Simulation summary

Sr2IrRhO8 (space group C2, monoclinic) | PBEsol | cell volume V (Z = 2): 349.7 Å³ | volume per atom: 14.57 Å³